With DFT-HSE06, we obtain for glassy As–Se (25 at.% As and 75 at.% Se) (remark: a learned potential made the glass) a calculated gap without tail states of 2.112 eV.

With DFT-r2SCAN, we obtain for Mg2ZnO3 (I4/mmm) (+2.4% uniaxial strain along [110]) a lattice constant a of 3.016 Å, a lattice constant c of 12.58 Å, a density of 4.704 g/cm³, a mean distance to the nearest neighbour of 2.088 Å, a shortest distance from Zn to its first shell of neighbours of 2.100 Å and a longest distance from Zn to its first shell of neighbours of 2.164 Å.

Calculations on Tb$_4$GaSbS$_9$ (Aea2) with rVV10 yield a formation energy of -1.64 eV per atom.

Calculations on the copper chromium sulfide Cu$_2$CrS$_4$ (P-42m) (at 600 K) with r2SCAN+rVV10 yield a lattice thermal conductivity of 4.0 W/(m K), an isotopically pure lattice thermal conductivity of 4.0 W/(m K), a lattice thermal conductivity in 100 nm grains of 2.9 W/(m K), a lattice thermal diffusivity of 2.0 mm²/s, an isochoric heat capacity of 2.01 MJ/(m³ K) and a heat capacity weighted anharmonic linewidth percent of frequency of 3.3.

Calculations on Heusler Ru$_2$TiGa with DFT-r2SCAN yield a density of 9.54 g/cm³, an energy above competing phases of -15 meV/atom, a cohesive energy of 5.71 eV/atom and a states at Fermi level of 0.79 per eV per atom.

Calculations on N replacing O (N$_{O}$) in barium zinc niobium oxide Ba$_3$ZnNb$_2$O$_9$ (P-3m1) (site 6i at 0.17 0.83 0.68) with DD-RSH-CAM (remark: further charges may be stable) yield a transition level above valence band (+3/+2) of 2.03 eV, a transition level below conduction band (+3/+2) of 3.34 eV, a transition level above valence band (+2/-1) of 2.55 eV and a transition level below conduction band (+2/-1) of 2.82 eV.

With r2SCAN+rVV10, we obtain for the Y-Cu-Bi compound Y$_4$Cu$_3$Bi$_8$ (P-4m2) a mean Bader charge (Y) of 1.64 e, a mean Bader charge (Cu) of -0.30 e and a mean Bader charge (Bi) of -0.71 e.

With DFT-r2SCAN, we obtain for the Sc-Ni-Ir compound Sc$_4$NiIr$_3$ (I4/mmm) a plasma frequency of 3.67 eV, a rms Fermi velocity of 4.61 ×10⁵ m/s, a resistivity times mean free path of 18.3 ×10⁻¹⁶ Ω m², a lowest plasma frequency of 3.22 eV, a highest plasma frequency of 4.43 eV and a resistivity times mean free path along best axis of 14.6 ×10⁻¹⁶ Ω m².